Calculations on fülöppite (Pb₃Sb₈S₁₅) with r²SCAN+rVV10 shifted to the HSE06 gap yield a n∞ of 3.12, an optical permittivity ε_opt of 9.72, a refractive index at a wavelength of 589 nm of 3.66, a long-wavelength Δn of 0.373, a birefringence at 589 nm of 0.623 and an E_onset (direct absorption, α = 1/μm) of 2.34 eV.